r2SCAN+D4 run on AgGaSe₂O₈ in C2/m finished: conventional cell volume (Z = 2) = 311.4 Å³
PET-OMAD-S (machine-learned potential) run on BaYPt₄ in F4̄3m finished: volume of the unit cell (Z = 4) = 465.8 Å³
r2SCAN+rVV10 run on Bi₃TaO₇ in P1̄ finished: conventional cell volume = 688.6 Å³, number of atoms in the cell = 44, volume per atom = 15.65 Å³
r2SCAN+SOC run on Ba₂PdSn₆ in P3̄m1 finished: unit cell volume = 263.2 Å³, number of atoms in the cell = 9
DFT (r2SCAN) run on BaGa₂SiSe₆ in P1 finished: unit cell volume (Z = 1) = 269.3 Å³
DFT (r2SCAN) run on CsFe₂Bi₂ in I4/mmm finished: unit cell volume = 269.1 Å³, number of formula units Z = 2, volume per atom = 26.91 Å³
r2SCAN+rVV10 run on Ta₂Ni₁₂Si₇ in P3̄ finished: conventional cell volume = 246.6 Å³, number of atoms in the cell = 21, volume per atom = 11.74 Å³
DFT (LDA) run on Cd₂Zn₃SSe₄ in Cm finished: unit cell volume = 465.8 Å³, number of formula units Z = 2
DFT (r2SCAN) run on CsNa₂Sb in Fm3̄m finished: cell volume V (Z = 4) = 524.5 Å³
hybrid DFT (HSE06) run on AlTaO₄ in I4₁md finished: unit cell volume = 247.0 Å³, number of atoms in the cell = 24
DFT (r2SCAN) run on NaBaAl₂Si₂ in P3̄m1 finished: conventional cell volume (6 atoms) = 153.3 Å³
r2SCAN+U+rVV10 run on KMoBr₆ in C2/c finished: cell volume V = 982.7 Å³, number of formula units Z = 4